Computed values

[r2SCAN+rVV10] FeB-type manganese monoboride (Pnma): shear modulus = 198 GPa, Young's modulus = 479 GPa
[r2SCAN+rVV10] Cs2CaEuBi2 (P-4m2): sizes of spin moments (with spin-orbit coupling, Eu) = 6.92 μB
[DFT-r2SCAN] La2CoAgGa (P21/m): mean Bader basin volume (La) = 25.4 Å³, mean Bader basin volume (Co) = 18.9 Å³, mean Bader basin volume (Ag) = 30.5 Å³, mean Bader basin volume (Ga) = 22.1 Å³
[DFT-r2SCAN] hexagonal La₃Mg₃TlIn₂ intermetallic (P-62m): volume = 29 Å³ per atom
[DFT-r2SCAN] cubic NbCoNiGa intermetallic (F-43m): log moment slope with log volume = 0.99
[DFT-r2SCAN] cubic UIrPt₄ intermetallic (F-43m): plasma frequency = 3.33 eV, rms Fermi velocity = 2.78 ×10⁵ m/s, resistivity times mean free path = 15.5 ×10⁻¹⁶ Ω m², spin polarisation of current = -46 %
[DFT-r2SCAN] Pd6S (P21/c): density = 10.47 g/cm³, energy above competing phases = 24 meV/atom, cohesive energy = 4.07 eV/atom, states at Fermi level = 0.49 per eV per atom
[DFT-r2SCAN] tetragonal CaLa₂Pd₃ intermetallic (P4/mmm): absorption of a small sphere in water (400 to 700 nm) = 23 μm²/μm³, absorption of a small sphere in water (700 to 1350 nm) = 7.8 μm²/μm³
[the bands' velocities (r2SCAN, with PBEsol's spin-orbit correction)] rhombohedral rhenium carbide (Re₂C) (R3m), spin-orbit: if heavy: plasma energy in r2SCAN, with any correction for spin-orbit coupling = 5.81 eV
[DFT-r2SCAN] amorphous B35Fe35Ni30 (remark: a learned potential made the glass): harmonic heat capacity (500 K) = 0.561 J/(g K), harmonic heat capacity (600 K) = 0.575 J/(g K)
[r2SCAN+rVV10] monoclinic europium aluminum arsenide (Eu₃Al₂As₄) (C2/c), (10-1) facet, top layer Al, then EuAs: moment within spheres of topmost atoms (Eu) = 6.87 μB
[r2SCAN+U] ZnV₁.₅Rh₀.₅O₄ (I4₁/a), randomly mixed alloy: density = 5.69 g/cm³, volume above Vegard's law = -0.1 %
[r2SCAN + SOC] tetragonal TiMoNi₁₄ intermetallic (P4/mmm): orbital moments (spins along c, Ti) = -0.003 μB, orbital moments (spins along c, Mo) = -0.002 μB, orbital moments (spins along a, Ti) = -0.002 μB, orbital moments (spins along a, Mo) = -0.003 μB
[DFT-HSE06] tetragonal magnesium nickel gold nitride (MgNi₂AuN) (P4/mmm): bulk modulus = 160 GPa
[r2SCAN + SOC] monoclinic mercury zinc sulfide (HgZnS₂) (Cm): valence spin splitting = 7 meV, valence spin splitting coefficient α = 0.23 eV Å, conduction spin splitting = 0.00 meV
[DFT-r2SCAN] tetragonal Y₃Pd₁₂Al intermetallic (P4/mmm): interband ε2 (0.5 eV) = 69, interband ε2 (0.75 eV) = 26, interband ε2 (1 eV) = 16, interband ε2 (1.25 eV) = 11, interband ε2 (1.5 eV) = 12, interband ε2 (2 eV) = 21
[r2SCAN+U] Zn10Ni3O16 (P2/m): bulk modulus = 147 GPa
[DFT-r2SCAN] monoclinic francium silver copper telluride (FrAg₂CuTe₂) (C2/m), fixed FrAg₂CuSe₂ cell: shear modulus (Hill average) = 8.77 GPa, Young's modulus (Hill average) = 23.23 GPa, Poisson's ratio (Hill average) = 0.325, longitudinal speed of sound in a polycrystal = 2.325 km/s, transverse speed of sound in a polycrystal = 1.185 km/s
[DFT-r2SCAN] orthorhombic Fe₂Pt₃Sn intermetallic (Cmmm): density = 14.90 g/cm³, energy above competing phases = 102 meV/atom, cohesive energy = 5.27 eV/atom, states at Fermi level = 0.38 per eV per atom
[DFT-r2SCAN] monoclinic yttrium zirconium aluminum nitride (Y₂Zr₄Al₃N₃) (C2/c): field gradient Vzz (Y) = 5.12 ×10²¹ V/m², field gradient's asymmetry (Y) = 0.09
[r2SCAN+rVV10 with HSE06 band edges] SnS2 (R-3m), Al on Sn's site, site 6c at 0 0 0.44: transition level above valence band (0/-1) = 0.69 eV, transition level below conduction band (0/-1) = 1.58 eV
[DFT-r2SCAN] tetragonal TaNb₂Au intermetallic (P4mm): reflectance (450 nm) = 55 %, reflectance (550 nm) = 56 %, reflectance (633 nm) = 60 %, reflectance (650 nm) = 61 %
[DFT-r2SCAN] monoclinic La₄B₄Cl₅ (C2/m): bulk modulus = 34 GPa
[r2SCAN with HSE06 band edges] tetragonal Al₂CS (I-42d), C-on-S antisite, at the chemical potential limit most favorable to the defect (remark: further charges may be stable): formation energy with Fermi level in mid gap = 3.23 eV